Computed values

According to DFT-r2SCAN, Ir5Ga4Sn2 in P4/mmm has a cell volume of 185.4 Å³ and a number of formula units Z of 1.

According to r²SCAN0, CsTlCaO3 in Cmcm has a cell volume of 435.8 Å³ and a number of atoms in the cell of 24.

According to SevenNet-l3i5+D3(BJ) (machine-learned potential), LiScO2 (lithium scandium oxide) in R-3m has a cell volume (hexagonal axes) of 148.3 Å³, a number of formula units Z of 3 and a volume per atom of 12.36 Å³.

According to DFT-PBEsol, MnGa2Al6 in P-62m has a cell volume (Z = 1) of 139.0 Å³ and a volume per atom of 15.45 Å³.

At the DFT-PBE level, Al4As3Sb in Cm shows a cell volume of 403.9 Å³, a number of formula units Z of 2 and a volume per atom of 25.24 Å³.

According to N12, LaAu4Zn in F-43m has a cell volume of 486.6 Å³ and a number of atoms in the cell of 24.

At the PET-OMAD-S (machine-learned potential) level, Sn2CGe in Pmm2 shows a cell volume (Z = 1) of 86.68 Å³ and a volume per atom of 21.67 Å³.

According to PET-OMAD-S (machine-learned potential), Ta3NbV2N6 in P321 has a cell volume of 126.8 Å³ and a number of formula units Z of 1.

At the r²SCAN+D3(BJ) level, C10H14N4O3 in P-1 (remark: doubtful: the cell isn't fully relaxed) shows a cell volume (62 atoms) of 569.2 Å³.

At the DFT (LDA) level, MoWO4Cl4 in Pm shows a cell volume of 222.1 Å³ and a number of formula units Z of 1.

At the DFT-r2SCAN level, YNbC2 in P63/mmc shows a cell volume (Z = 2) of 107.9 Å³.

According to PET-OMat-S (machine-learned potential), SrAl2TiO6 in R-3 has a cell volume (hexagonal axes) of 387.4 Å³ and a number of atoms in the cell of 30.

At the DFT-r2SCAN level, AgHg2AsO4 in Pbam shows a cell volume (Z = 4) of 531.8 Å³.

At the DFT-r2SCAN level, NaZnSiO3(OH) in P212121 shows a cell volume (32 atoms) of 368.0 Å³.

At the DFT-PBE level, Ca3MnAg5 in R-3 shows a cell volume (hexagonal axes, Z = 6) of 1241 Å³.

According to DFT-PBE, MgZnO2 in Cmmm has a cell volume of 204.8 Å³ and a number of formula units Z of 4.